Computed values

At the r2SCAN+D3(BJ) level, HfZr2Se3S3 (space group P1, #1) shows a mean distance from S to its 3 nearest neighbours of 2.555 Å.